Calculated properties

Within DFT (PBE), MgFe6Ga6 (P6/mmm, hexagonal) (remark: doubtful; another spin order may be lower) is found to have a total magnetic moment per formula unit of 10.61 μB.
Within DFT (r2SCAN), NaHf2Al3C3Sb2 (P63/mmc, hexagonal) is found to have a total magnetic moment per formula unit of 0.00 μB.
PtPdNi2 (Pmmm, orthorhombic) was studied in DFT (PBEsol), where its total magnetic moment equals 2.17 μB/formula unit.
GeSi3 (R-3m) was studied in DFT (r2SCAN), where its total magnetic moment per formula unit equals 0.00 μB.
BNH3F3 (R3m, rhombohedral) was studied in r2SCAN+rVV10, where its magnetic moment equals 0.00 μB per formula unit.
CuNiO2 (C2/m, monoclinic) was studied in DFT (PBEsol) (remark: other calculations of this phase find no net moment), where its net moment equals 1.00 μB/formula unit.
Li4Cu2Se3 (P-3m1, trigonal) was studied in r2SCANh, where its net magnetic moment equals 0.00 μB/formula unit.
LaWN3 (R3c) was studied in hybrid DFT (HSE06), where its total spin moment equals 0.00 μB/formula unit.
Within DFT (PBEsol), LaEuRu4Al6 (P6/mmm) (remark: another spin order may be lower) is found to have a net moment of 6.93 μB per formula unit.
Within rVV10, cubic CoO (Fm-3m, cubic) (remark: in its own antiferromagnetic order) is found to have a magnetic moment per formula unit of 0.00 μB.
Within DFT (r2SCAN), MgPt2Al (P4/mmm, tetragonal) is found to have a total magnetic moment of 0.00 μB/formula unit.
C2H4N2NiO4 (P21/c, monoclinic) was studied in HISS (remark: not the ground state), where its net magnetic moment equals 2.00 μB per formula unit.
K2ZnMn2O6 (C2221, orthorhombic) was studied in PBE+U (remark: another spin order may be lower), where its net magnetic moment equals 6.00 μB per formula unit.
Within DFT (r2SCAN), La3NdHf4O14 (R-3m, rhombohedral) (remark: 4f moments left out) is found to have a magnetic moment per formula unit of 0.00 μB.
Ti2NiSi2 (Immm) was studied in DFT (r2SCAN), where its magnetic moment equals 0.00 μB/formula unit.
Within DFT (r2SCAN), Fe3Pt (P63/mmc, hexagonal) is found to have a magnetic moment per formula unit of 9.4 μB.
Co2CuGe (P-3m1, trigonal) was studied in DFT (r2SCAN), where its net moment equals 3.09 μB per formula unit.
Within DFT (PBEsol), CoPd5ZnS2 (I-4m2, tetragonal) is found to have a total spin moment of 0.00 μB/formula unit.
Within DFT (r2SCAN), Ta5Ni4P4 (I4/m) is found to have a magnetic moment of 0.00 μB/formula unit.
Within rev-vdW-DF2, Zr3Si2 (P4/mbm, tetragonal) is found to have a net magnetic moment of 0.00 μB/formula unit.
Within DFT (r2SCAN), MgPt (Pm-3m) is found to have a total spin moment per formula unit of 0.00 μB.
Within PBEsol+SOC, BaMnSn (P4/nmm) is found to have a total spin moment of 0.00 μB per formula unit.
Within PBEsol+U, DyRh2Si2 (I4/mmm, tetragonal) (remark: other calculations of this phase find no net moment) is found to have a net magnetic moment of 4.61 μB per formula unit.
TaMn2Ga (P4/mmm) was studied in SCAN, where its net magnetic moment equals 2.64 μB per formula unit.
Within revTPSS, MnNiSTe (P3m1, trigonal) (remark: doubtful; another spin order may be lower) is found to have a total spin moment of 3.06 μB per formula unit.
Within r2SCAN+U, BeMnO3 (C2/m, monoclinic) is found to have a net moment of 0.00 μB per formula unit.
Within DFT (r2SCAN), CsCdPdF6 (Imma, orthorhombic) is found to have a magnetic moment of 0.00 μB per formula unit.
AgTl2CoF6 (C2/m, monoclinic) was studied in DFT (r2SCAN) (remark: another spin order may be lower), where its total spin moment equals 3.08 μB/formula unit.
Within DFT (r2SCAN), Ca2MnO3 (P-3m1, trigonal) (remark: other calculations of this phase find no net moment) is found to have a total spin moment of 5.00 μB/formula unit.
Within DFT (r2SCAN), K2CdSnS4 (C2, monoclinic) is found to have a magnetic moment of 0.00 μB/formula unit.
MnSbSe2Cl (C2/m, monoclinic) was studied in r2SCAN+rVV10, where its magnetic moment per formula unit equals 0.00 μB.
Within r2SCAN+U, Ca4Co4O9 (P2/m) is found to have a magnetic moment per formula unit of 0.00 μB.